{"formula": "Ca3SeF3", "sg": "R-3, #148", "xc": "r2SCAN meta-GGA", "in-plane (ab) hole effective mass [m₀]": 3.9, "effective hole mass along the crystallographic c axis [m₀]": 12}
{"formula": "Ca3AlP3", "sg": "Pnma, #62", "xc": "r2SCAN meta-GGA", "hole eff. mass (b direction) [m₀]": 0.40, "effective hole mass along the crystallographic c axis [m₀]": 1.4, "hole effective mass along [100] [m₀]": 2.0}